Simulation summary

BaCu(SeO3)2 (Pmn21); r²SCAN + spin-orbit coupling; orbital magnetic moment of copper with spins along c: 0.028 μB; orbital magnetic moment of copper with spins along the a axis: 0.037 μB
Ni12CuAl3 (P4/mmm); r²SCAN + spin-orbit coupling; orbital magnetic moment of copper with spins along c: 0.008 μB; orbital magnetic moment of copper with spins along the a axis: 0.005 μB
ScFeCo2 (R-3m); r²SCAN + spin-orbit coupling; orbital magnetic moment of cobalt with spins along c: 0.082 μB; orbital magnetic moment of cobalt with spins along the a axis: 0.076 μB
Sr2BiFeO6 (I4/m); r²SCAN + spin-orbit coupling; orbital magnetic moment of iron with spins along the a axis: 0.013 μB
V2WMn (P4/mmm); r²SCAN + spin-orbit coupling; orbital magnetic moment of vanadium with spins along c: -0.044 μB; orbital magnetic moment of vanadium with spins along the a axis: -0.050 μB
cubic antiperovskite Mn3AgN; r²SCAN + spin-orbit coupling; orbital magnetic moment of silver with spins along the a axis: 0.022 μB
V2CoRh9 (P4/mmm); r²SCAN + spin-orbit coupling; orbital magnetic moment of cobalt with spins along the a axis: 0.095 μB
Ca2NiCoN2 (Pmmm); r²SCAN + spin-orbit coupling; orbital magnetic moment of nickel with spins along c: 0.031 μB; orbital magnetic moment of cobalt with spins along c: 0.069 μB; orbital magnetic moment of nickel with spins along the a axis: 0.033 μB; orbital magnetic moment of cobalt with spins along the a axis: 0.019 μB
Ti4VFe (C2/m); r²SCAN + spin-orbit coupling; V orbital moment for magnetization along the b axis: -0.021 μB
CoIr4Ga3 (I4/mmm); r²SCAN + spin-orbit coupling; orbital magnetic moment of cobalt with spins along c: 0.092 μB; orbital magnetic moment of cobalt with spins along the a axis: 0.091 μB
ScZrCoIr (F-43m); r²SCAN + spin-orbit coupling; orbital magnetic moment of scandium with spins along the a axis: -0.015 μB; orbital magnetic moment of zirconium with spins along the a axis: -0.020 μB; orbital magnetic moment of cobalt with spins along the a axis: 0.039 μB; orbital magnetic moment of iridium with spins along the a axis: 0.024 μB
Cr2NiRh9 (P4/mmm); r²SCAN + spin-orbit coupling; orbital magnetic moment of nickel with spins along c: 0.052 μB; orbital magnetic moment of chromium with spins along the a axis: 0.007 μB; orbital magnetic moment of nickel with spins along the a axis: 0.049 μB
Ti5TaCo4 (P4/mmm); r²SCAN + spin-orbit coupling; orbital magnetic moment of tantalum with spins along the a axis: 0.006 μB
NiPt (P4/nmm); r²SCAN + spin-orbit coupling; orbital magnetic moment of nickel with spins along c: 0.038 μB
RbZrVF7 (Cmcm); r²SCAN + spin-orbit coupling; orbital magnetic moment of vanadium with spins along the a axis: -0.031 μB
FeNiRuAl (F-43m); r²SCAN + spin-orbit coupling; orbital magnetic moment of iron with spins along the a axis: 0.047 μB; orbital magnetic moment of nickel with spins along the a axis: 0.034 μB; orbital magnetic moment of ruthenium with spins along the a axis: 0.010 μB
Fe2Pt8Zn (C2/m); r²SCAN + spin-orbit coupling; Fe orbital moment for magnetization along the b axis: 0.045 μB; orbital moment μ_L of Fe for spins parallel to [0.03 0 1]: 0.055 μB
VPd14Sn (P4/mmm); r²SCAN + spin-orbit coupling; orbital magnetic moment of vanadium with spins along c: 0.005 μB
CoZn3 (I4/mmm); r²SCAN + spin-orbit coupling; orbital magnetic moment of cobalt with spins along c: 0.058 μB; orbital magnetic moment of cobalt with spins along the a axis: 0.054 μB
Tl2PbCu(NO2)6 (Fmmm); r²SCAN + spin-orbit coupling; orbital moment μ_L of Cu for spins parallel to [1 0.01 0]: 0.017 μB; orbital moment μ_L of Cu for spins parallel to [−0.01 1 0]: 0.024 μB
CaCrRuP2 (I-4m2); r²SCAN + spin-orbit coupling; orbital magnetic moment of ruthenium with spins along the a axis: -0.006 μB
Cu2NiS3 (Imm2); r²SCAN + spin-orbit coupling; orbital magnetic moment of nickel with spins along c: 0.063 μB
Mn2TaAl (P4/mmm); r²SCAN + spin-orbit coupling; orbital magnetic moment of tantalum with spins along the a axis: -0.055 μB
MnAsTe4 (P2/m); r²SCAN + spin-orbit coupling; Mn orbital moment for magnetization along the b axis: 0.064 μB